First-principles data

Within DFT (PBEsol), Sr2TeSe5 (space group Cmm2) is found to have a cell volume V (16 atoms) of 407.5 Å³.

Within PET-MAD-S 1.6 (machine-learned potential), tetragonal In5PdZr (space group P4/mmm) is found to have a volume of the conventional unit cell of 155.9 Å³ and a number of formula units Z of 1.